Q: What does r2SCAN give for tetragonal MoCrB2 (I-4m2, no. 119)?
A: The volume is 9.4 Å³/atom.

Q: What does r2SCAN give for Ca2RhH5 (P4/nmm)?
A: The volume is 11.7 Å³/atom.